Calculated properties

DFT (r2SCAN) gives AgTeO₃ [P2₁/m] an electronic permittivity of 5.05, an ionic permittivity of 19.8, a refractive index of 2.25, a birefringence of 0.135, a reflectance below the gap of 0.148 and an electronic polarisability of 9.48 Å³ per formula unit.

RPBE gives the (11-21) surface plane of TmMgIn intermetallic [P-62m] (remark: on the MgIn side of (11−21), next to Tm) a barrier to splitting gaseous H2 in RPBE of 0.059 eV.